Computed values

When B on Si's site in amorphous Si2N2O (mean over sites) is calculated with HSE06 (remark: this method missed its lab check in oxides; a learned potential made the glass; only 1 of 6 sites gave a value), the vertical level above valence band (charge 0 to -1) is 2.43 eV, the vertical level below conduction band (charge 0 to -1) is 2.35 eV, the vertical level above valence band (charge -1 to 0) is 0.27 eV and the vertical level below conduction band (charge -1 to 0) is 4.51 eV. We ran HSE06 on C at an interstitial site in amorphous Al2MgO4 (mean across sites) (remark: this method missed its lab check; a learned potential made the glass) and found that its vertical level above valence band (charge -3 to -2) is 2.27 eV and its vertical level below conduction band (charge -3 to -2) is 2.90 eV. We ran HSE06 on Ag at an interstitial site in amorphous HfO2 (mean across sites) (remark: this method missed its lab check; a learned potential made the glass) and found that its vertical level above valence band (charge +2 to +1) is 2.04 eV, its vertical level below conduction band (charge +2 to +1) is 3.58 eV, its vertical level above valence band (charge 0 to +1) is 3.16 eV and its vertical level below conduction band (charge 0 to +1) is 2.45 eV. When Sn on Ga's site in amorphous Ga2O3 (mean over sites) is calculated with HSE06 (remark: this method missed its lab check; a learned potential made the glass; often inside a band), the vertical level above valence band (charge 0 to -1) is 3.97 eV and the vertical level below conduction band (charge 0 to -1) is -0.26 eV. When S on Al's site in amorphous HfAl2O5 (mean over sites) is calculated with HSE06 (remark: this method missed its lab check; a learned potential made the glass; often inside a band), the vertical level above valence band (charge +2 to +3) is -0.41 eV and the vertical level below conduction band (charge +2 to +3) is 6.24 eV. We ran HSE06 on N incorporated on the O site in amorphous ZrSiO4 (mean across sites) (remark: this method missed its lab check; a learned potential made the glass) and found that its vertical level above valence band (charge 0 to +1) is 0.09 eV, its vertical level below conduction band (charge 0 to +1) is 5.42 eV, its vertical level above valence band (charge 0 to -1) is 3.66 eV, its vertical level below conduction band (charge 0 to -1) is 1.91 eV, its vertical level above valence band (charge -1 to 0) is 0.83 eV and its vertical level below conduction band (charge -1 to 0) is 4.74 eV. We ran HSE06 on interstitial Pt in amorphous Al2O3 (mean over sites) (remark: this method missed its lab check; a learned potential made the glass; often inside a band) and found that its vertical level above valence band (charge +2 to +3) is -1.21 eV and its vertical level below conduction band (charge +2 to +3) is 6.69 eV. We ran HSE06 on holes trapped by the film itself in amorphous As2Se3 (mean across sites) (remark: this method missed its lab check; a learned potential made the glass; often inside a band) and found that its vertical level above valence band (charge +1 to +2) is -0.13 eV and its vertical level below conduction band (charge +1 to +2) is 2.04 eV. When an O interstitial in amorphous TeO2 (mean across sites) is calculated with HSE06 (remark: this method missed its lab check; a learned potential made the glass; only 2 of 6 sites gave a value), the vertical level above valence band (charge -2 to -1) is 0.10 eV and the vertical level below conduction band (charge -2 to -1) is 3.84 eV. We ran HSE06 on Ba on Si's site in amorphous SiO2 (mean over sites) (remark: this method missed its lab check; a learned potential made the glass; HSE06 spreads holes too much in silica) and found that its vertical level above valence band (charge -1 to 0) is 1.43 eV, its vertical level below conduction band (charge -1 to 0) is 6.06 eV, its vertical level above valence band (charge -1 to -2) is 6.23 eV, its vertical level below conduction band (charge -1 to -2) is 1.26 eV, its vertical level above valence band (charge -2 to -1) is 2.73 eV and its vertical level below conduction band (charge -2 to -1) is 4.77 eV. We ran HSE06 on Co incorporated on the Al site in amorphous Al2SiO5 (mean across sites) (remark: this method missed its lab check; a learned potential made the glass; HSE06 spreads holes too much in silica; only 1 of 6 sites gave a value) and found that its vertical level above valence band (charge -1 to -2) is 6.90 eV and its vertical level below conduction band (charge -1 to -2) is -1.16 eV. We ran HSE06 on W on Hf's site in amorphous Hf2Si2O5N2 (mean over sites) (remark: this method missed its lab check in oxides; a learned potential made the glass; only 3 of 6 sites gave a value) and found that its vertical level above valence band (charge 0 to -1) is 4.28 eV and its vertical level below conduction band (charge 0 to -1) is 0.23 eV. When Y vacancy in amorphous Y2O3 (mean over sites) is calculated with HSE06 (remark: this method missed its lab check; a learned potential made the glass; only 1 of 5 sites gave a value), the vertical level above valence band (charge -1 to -2) is 5.58 eV, the vertical level below conduction band (charge -1 to -2) is -0.57 eV, the vertical level above valence band (charge -2 to -1) is 0.08 eV and the vertical level below conduction band (charge -2 to -1) is 5.14 eV. When H incorporated on the O site in amorphous Zr2Al2O7 (mean across sites) is calculated with HSE06 (remark: this method missed its lab check; a learned potential made the glass; only 2 of 6 sites gave a value), the vertical level above valence band (charge -1 to 0) is 3.14 eV and the vertical level below conduction band (charge -1 to 0) is 2.12 eV. We ran HSE06 on Re incorporated on the Si site in amorphous La2Si2O7 (mean across sites) (remark: this method missed its lab check; a learned potential made the glass) and found that its vertical level above valence band (charge 0 to -1) is 5.27 eV, its vertical level below conduction band (charge 0 to -1) is 0.56 eV, its vertical level above valence band (charge -1 to 0) is 2.57 eV and its vertical level below conduction band (charge -1 to 0) is 3.27 eV. We ran HSE06 on C at an interstitial site in amorphous ZnSnO3 (mean across sites) (remark: this method missed its lab check; a learned potential made the glass; only 1 of 6 sites gave a value) and found that its vertical level above valence band (charge +3 to +4) is -0.48 eV, its vertical level below conduction band (charge +3 to +4) is 3.15 eV, its vertical level above valence band (charge +3 to +2) is 2.66 eV, its vertical level below conduction band (charge +3 to +2) is 0.00 eV, its vertical level above valence band (charge 0 to +1) is 0.64 eV and its vertical level below conduction band (charge 0 to +1) is 1.76 eV. When W on Sn's site in amorphous SnO2 (mean over sites) is calculated with HSE06 (remark: this method missed its lab check; a learned potential made the glass), the vertical level above valence band (charge +1 to +2) is 1.30 eV and the vertical level below conduction band (charge +1 to +2) is 0.96 eV. When interstitial Cu in amorphous In2O3 (mean over sites) is calculated with HSE06 (remark: this method missed its lab check; a learned potential made the glass; only 1 of 6 sites gave a value), the vertical level above valence band (charge +2 to +1) is 2.80 eV and the vertical level below conduction band (charge +2 to +1) is -0.60 eV. When Ag at an interstitial site in amorphous WO3 (mean across sites) is calculated with HSE06 (remark: this method missed its lab check; a learned potential made the glass; only 1 of 6 sites gave a value), the vertical level above valence band (charge +2 to +3) is -0.37 eV and the vertical level below conduction band (charge +2 to +3) is 4.23 eV. We ran HSE06 on N at an interstitial site in amorphous InGaZnO4 (mean across sites) (remark: this method missed its lab check; a learned potential made the glass) and found that its vertical level above valence band (charge -3 to -2) is 1.45 eV and its vertical level below conduction band (charge -3 to -2) is 1.22 eV. We ran HSE06 on Sn on Si's site in amorphous HfSiO4 (mean over sites) (remark: this method missed its lab check; a learned potential made the glass) and found that its vertical level above valence band (charge -2 to -1) is 1.60 eV and its vertical level below conduction band (charge -2 to -1) is 4.34 eV. We ran HSE06 on Ni at an interstitial site in amorphous Ta2O5 (mean across sites) (remark: this method missed its lab check; a learned potential made the glass; only 2 of 6 sites gave a value) and found that its vertical level above valence band (charge +2 to +3) is -0.04 eV and its vertical level below conduction band (charge +2 to +3) is 5.01 eV. We ran HSE06 on Pt at an interstitial site in amorphous La2O3 (mean across sites) (remark: this method missed its lab check; a learned potential made the glass; often inside a band) and found that its vertical level above valence band (charge +3 to +4) is -0.42 eV, its vertical level below conduction band (charge +3 to +4) is 5.19 eV, its vertical level above valence band (charge +2 to +3) is 0.01 eV and its vertical level below conduction band (charge +2 to +3) is 4.76 eV.